Computed values

We ran DFT (PBE) on Ru2PtCuAl2 (P4mm) (remark: not the ground state) and found that its unit cell volume (Z = 1) is 82.77 Å³ and its volume per atom is 13.79 Å³.
We ran PET-OMat-S+D3(BJ) (machine-learned potential) on BrInSe (P3m1, No. 156) and found that its unit cell volume (Z = 1) is 84.14 Å³.
We ran vdW-DF3-opt2 on BiSeBr (P21/m) and found that its unit cell volume is 189.8 Å³ and its number of formula units Z is 2.
When AgWZr (P4/nmm, No. 129) is calculated with rev-vdW-DF2, the unit cell volume (Z = 2) is 109.2 Å³.
We ran MACE-MPA-0 (machine-learned potential) on O2RuS2Sr2 (I4/mmm, No. 139) and found that its unit cell volume (Z = 2) is 256.1 Å³.
When Al5Bi3O12 (Ia-3d, No. 230) is calculated with HSE06 hybrid DFT, the unit cell volume is 1838 Å³, the number of formula units Z is 8 and the volume per atom is 11.49 Å³.
We ran PET-MAD-S 1.6 (machine-learned potential) on FHLa2SeTe (Imm2, No. 44) and found that its unit cell volume (Z = 4) is 535.1 Å³ and its volume per atom is 22.30 Å³.
When O4PtTi (I4_1md, No. 109) is calculated with DFT (PBEsol), the unit cell volume is 255.0 Å³, the number of atoms in the cell is 24 and the volume per atom is 10.62 Å³.